First-principles data

WPt (Pmma) / r2SCAN+SOC / conventional cell volume 60.90 Å³ / number of atoms in the cell 4 / volume per atom 15.23 Å³
SmMo2Fe10 (Immm) / DFT (PBE) / conventional cell volume 348.4 Å³ / number of atoms in the cell 26 / volume per atom 13.40 Å³
Ba1 Ca1 O6 Sn2 (P4/mmm, No. 123) / rigid-ion Morse (force field) / conventional cell volume 134.8 Å³ / number of atoms in the cell 10
ScInN2 (R-3m) / DFT (PBE) / conventional cell volume (hexagonal axes) 147.0 Å³ / number of atoms in the cell 12
Sc2ZrNi4Si4 (Immm) / DFT (PBE) / conventional cell volume 314.4 Å³ / number of formula units Z 2 / volume per atom 14.29 Å³
Ge3 Si2 Zr1 (I-4m2, No. 119) / MACE-MPA-0 (machine-learned potential) / conventional cell volume 285.0 Å³ / number of atoms in the cell 12
cadmium cyanamide (CdCN<sub>2</sub>) (I-42d, No. 122) / DFT (PBEsol) / conventional cell volume (32 atoms) 532.0 Å³
Mg1 P2 (Pna2<sub>1</sub>, No. 33) / DFT (PBEsol) / conventional cell volume 274.8 Å³ / number of formula units Z 4